wurtzite GaAs (P63mc), N substituting for As, in the growth regime where the defect forms most readily by r2SCAN with HSE06 band edges => defect formation energy at the valence band maximum (q = 0) 1.65 eV, defect formation energy at the valence band maximum (q = -1) 3.40 eV, defect formation energy at the valence band maximum (q = -2) 5.16 eV
VH (Cccm) by WC => DOS within ~0.2 eV of E_F 0.344 states/eV per atom, average Fermi velocity 4.132 10⁵ m/s